Calculated properties

DFT-HSE06 gives calcium manganese oxide (Ca$_{2}$Mn$_{2}$O$_{5}$) (space group Ima2) a computed band gap in one spin channel of 4.21 eV. DFT-HSE06 gives SrY3(BO3)4 (space group R32) a computed band gap in one spin channel of 6.72 eV. DFT-HSE06 gives SrY(BO$_{3}$)$_{2}$ (space group R$\bar{3}$) a computed band gap in one spin channel of 7.33 eV.